DFT results

[r²SCAN] Ba2SrHf2O7 (I4/mmm): bulk modulus = 135 GPa